Simulation summary

SevenNet-l3i5 (machine-learned potential) predicts that the lead hafnium zirconium oxide Pb2HfZrO6 in Fm-3m has a volume of the unit cell of 585.3 Å³ and a number of atoms in the cell of 40.

GGA-PBEsol gives Hf2ZrTiN4 in Pmmm a unit cell volume of 87.97 Å³ and a number of formula units Z of 1.